First-principles data

We ran r2SCAN on Na2PtS2 [Cmc21, #36] and found that its distance to the next valence band is 0.00 eV.
When RbHgAuSe2 [P2/c, #13] is calculated with r²SCAN+rVV10, the distance to the next valence band is 0.51 eV.
We ran r²SCAN+rVV10 on Ba2AuN [R-3m, #166] and found that its distance to the next valence band is 0.26 eV.
When YAcUO6 [P-31c] is calculated with r2SCAN, the distance to the next valence band is 0.15 eV.
We ran r2SCAN on PbHg3F8 [Pm-3m, #221] and found that its distance to the next valence band is 1.21 eV.
We ran r²SCAN+rVV10 on Rb2AgTaS4 [Fddd, #70] and found that its distance to the next valence band is 0.00 eV.
We ran r²SCAN+rVV10 on K2N2Se [C2/c] and found that its distance to the next valence band is 0.00 eV.
When SmYO2Br2 [P4mm] is calculated with r²SCAN+rVV10, the distance to the next valence band is 0.05 eV.
When BaB2Se6 [Cmce, #64] is calculated with r2SCAN, the distance to the next valence band is 0.32 eV.
We ran r2SCAN on CaTbCuSe2S [Cmcm] and found that its distance to the next valence band is 0.00 eV.
When C32H34B2N4O4 [P-1] is calculated with r²SCAN+rVV10, the distance to the next valence band is 0.06 eV.
When Mg2IrH7 [R-3m] is calculated with r2SCAN, the distance to the next valence band is 0.21 eV.
We ran r2SCAN on Cs2BrClF8 [Immm] and found that its distance to the next valence band is 0.41 eV.
When ZrV(PO4)3 [R3c, #161] is calculated with r2SCAN, the distance to the next valence band is 0.00 eV.
When huntite-type TbAl3(BO3)4 is calculated with r2SCAN, the distance to the next valence band is 0.04 eV.
When stillwellite-type CaBPO5 is calculated with r2SCAN, the distance to the next valence band is 0.78 eV.
We ran r2SCAN on Sr3SeO6 [Cc] and found that its distance to the next valence band is 0.00 eV.
We ran r²SCAN+rVV10 on SmHCl2 [R3m] and found that its distance to the next valence band is 1.36 eV.
When BaCa2Y6O12 [P-6, #174] is calculated with r2SCAN, the distance to the next valence band is 0.00 eV.
We ran r2SCAN on MoB2O6 [C2, #5] and found that its distance to the next valence band is 0.26 eV.
When Sc2Te3 [Fdd2, #43] is calculated with r²SCAN+rVV10, the distance to the next valence band is 0.02 eV.
When C17H11N3 [P-1, #2] is calculated with r²SCAN+rVV10, the distance to the next valence band is 0.01 eV.
When ClF [P21/c, #14] is calculated with r²SCAN+rVV10, the distance to the next valence band is 0.12 eV.
When BeGa2S4 [I-4, #82] is calculated with r2SCAN, the distance to the next valence band is 0.00 eV.